PdNiIn (P4/nmm) by SevenNet-0 (machine-learned potential) -> cell volume V (6 atoms) 97.22 Å³
hexagonal InLaRu (P-62m, hexagonal) by DFT (r2SCAN) -> volume of the unit cell (9 atoms) 206.3 Å³